Calculated properties

DFT (r2SCAN) run on TmRu2Si2 in I4/mmm finished: 5d orbital population per Tm atom (occupied states) = 1.9, band center ε_5d − E_F of occupied Tm states = -2.89 eV, 4d orbital population per Ru atom (occupied states) = 7.6, band center ε_4d − E_F of occupied Ru states = -2.52 eV, 3p orbital population per Si atom (occupied states) = 2.8, band center ε_3p − E_F of occupied Si states = -3.66 eV
r2SCAN+rVV10 run on Cs2CuI2Cl4 in I4/mmm finished: 3p orbital population per Cl atom (occupied states) = 5.6, occupied Cl 3p band center relative to the valence band maximum = -2.19 eV
r2SCAN+rVV10 run on YCuMnTe3 in Cmcm finished: 4d orbital population per Y atom (occupied states) = 2.0, 3d orbital population per Cu atom (occupied states) = 9.8, occupied Cu 3d band center relative to the valence band maximum = -2.95 eV, 3d orbital population per Mn atom (occupied states) = 5.4, occupied Mn 3d band center relative to the valence band maximum = -3.74 eV, 5s orbital population per Te atom (occupied states) = 1.8
r2SCAN+rVV10 run on Tl2PbHgO2 in P21/m finished: 6p orbital population per Pb atom (occupied states) = 1.3, occupied Pb 6p band center relative to the valence band maximum = -3.14 eV, 5d orbital population per Hg atom (occupied states) = 10, occupied Hg 5d band center relative to the valence band maximum = -6.70 eV, 2p orbital population per O atom (occupied states) = 4.9, occupied O 2p band center relative to the valence band maximum = -2.84 eV